Computed values

Task: estimate the the Bethe-Salpeter equation (on r2SCAN's bands, from G0W0's gap) result for K9Na3HgBe5F24 (R3) (gap: G0W0).
Answer: calculated energy of the lowest optically active exciton (with E_g from G0W0) 7.66 eV

Task: estimate the r2SCAN+rVV10 result for a Pt5Se4(001) (P21/c)/BP(110) (F-43m) stack.
Answer: shortest film–substrate distance 2.08 Å and interfacial dipole -0.09 eV

Q: What does r2SCAN give for Na2Li2B2O5 (Cmcm) (at 300 K)?
A: The cubic anharmonic force as a percentage of the harmonic force at classical thermal displacements is 15.

Q: What does r2SCAN+rVV10 give for MgTe (P4/nmm)?
A: The Mg–Te nearest-neighbor distance is 2.83 Å.